DFT results

Task: estimate the DFT-r2SCAN result for Rb2EuP4O12 (I-4).
Answer: depth of the other spin channel's band edge below the valence band maximum 5.71 eV and E_CBM(opposite spin) − E_CBM 0.06 eV

Q: What does r²SCAN+U give for the potassium magnesium plutonium chloride KMgPuCl₆ (P3̄1c)?
A: The depth of the other spin channel's band edge below the valence band maximum is 1.85 eV and the E_CBM(opposite spin) − E_CBM is 1.69 eV.

Q: What does r²SCAN+rVV10 give for PuBr₃F (P1)?
A: The depth of the other spin channel's band edge below the valence band maximum is 0.14 eV and the E_CBM(opposite spin) − E_CBM is 1.20 eV.

Task: estimate the r²SCAN+rVV10 result for C₈H₁₂Cl₂CuN₆ (P2₁/c).
Answer: depth of the other spin channel's band edge below the valence band maximum 0.38 eV and E_CBM(opposite spin) − E_CBM 2.59 eV

Task: estimate the r²SCAN+U+rVV10 result for the silver chromium bromide Ag₅CrBr₈ (Cmmm).
Answer: depth of the other spin channel's band edge below the valence band maximum 0.05 eV and E_CBM(opposite spin) − E_CBM 0.95 eV

Q: What does r²SCAN+U give for the barium vanadium oxide Ba₅V₅O₁₄ (C2/m)?
A: The depth of the other spin channel's band edge below the valence band maximum is 2.21 eV and the E_CBM(opposite spin) − E_CBM is 0.47 eV.

Task: estimate the r²SCAN+U result for Co₃P₆O₂₀ (C222₁).
Answer: depth of the other spin channel's band edge below the valence band maximum 0.09 eV and E_CBM(opposite spin) − E_CBM 0.98 eV

Q: What does r²SCAN+U give for Ba₃Mn₂Ge₄O₁₄ (C2)?
A: The depth of the other spin channel's band edge below the valence band maximum is 0.85 eV and the E_CBM(opposite spin) − E_CBM is 1.15 eV.